Simulation summary

monoclinic GaAlZn<sub>3</sub>O<sub>6</sub> (Pm, monoclinic) was studied in SevenNet-l3i5 (machine-learned potential), where its unit cell volume (Z = 2) equals 247.1 Å³ and its volume per atom equals 11.23 Å³.
La2YScO6 (P21/c) was studied in PBEsol, where its unit cell volume (Z = 2) equals 280.3 Å³ and its volume per atom equals 14.01 Å³.
Within r2SCAN, monoclinic Ca<sub>2</sub>AsP<sub>5</sub> (Cm, monoclinic) is found to have a unit cell volume of 332.9 Å³ and a number of formula units Z of 2.
ZrMnNi4Te6 (Pm) was studied in rev-vdW-DF2, where its unit cell volume equals 270.1 Å³ and its number of atoms in the cell equals 12.
Within r2SCAN+rVV10, rhombohedral InSc<sub>3</sub>S<sub>6</sub> (R3, rhombohedral) is found to have a unit cell volume (hexagonal axes) of 637.5 Å³ and a number of atoms in the cell of 30.
monoclinic ErTb<sub>2</sub>Tl<sub>3</sub>Se<sub>6</sub> (C2/m, monoclinic) was studied in r2SCAN+rVV10, where its unit cell volume (Z = 2) equals 681.6 Å³ and its volume per atom equals 28.40 Å³.
cubic CuRh<sub>2</sub>Ta (Fm-3m, cubic) was studied in SevenNet-l3i5 (machine-learned potential), where its unit cell volume (16 atoms) equals 233.1 Å³.
Within r2SCAN, rhombohedral In<sub>3</sub>ScSe<sub>6</sub> (R3, rhombohedral) is found to have a unit cell volume (hexagonal axes) of 764.6 Å³ and a number of formula units Z of 3.
Within PBE+U, orthorhombic AgCr<sub>4</sub>NaO<sub>8</sub> (Pmmn, orthorhombic) is found to have a unit cell volume (28 atoms) of 352.0 Å³ and a volume per atom of 12.57 Å³.
orthorhombic NiPtFePd (Pmmm, orthorhombic) was studied in SevenNet-l3i5 (machine-learned potential), where its unit cell volume equals 54.94 Å³, its number of formula units Z equals 1 and its volume per atom equals 13.73 Å³.
Within r2SCAN+U, CaNiAs2O7 (P21/c) is found to have a unit cell volume (Z = 4) of 570.2 Å³ and a volume per atom of 12.96 Å³.
Within r2SCAN, Hf3Zr3W4N6S8Cl4F2 (P3) is found to have a unit cell volume (30 atoms) of 555.9 Å³.
rhombohedral ZnMn<sub>2</sub>C (R-3m, rhombohedral) was studied in PET-OMat-S (machine-learned potential), where its unit cell volume (hexagonal axes, 12 atoms) equals 134.5 Å³.
rhombohedral CaCl<sub>2</sub> (calcium dichloride) (R-3m, rhombohedral) was studied in r2SCAN+rVV10, where its unit cell volume (hexagonal axes, Z = 6) equals 493.9 Å³.
TaNb2Mo5 (Fmmm) was studied in r2SCAN, where its unit cell volume (Z = 4) equals 525.0 Å³.
rhombohedral Mg<sub>4</sub>STe<sub>3</sub> (R3m, rhombohedral) was studied in PBEsol, where its unit cell volume (hexagonal axes) equals 729.7 Å³, its number of formula units Z equals 3 and its volume per atom equals 30.41 Å³.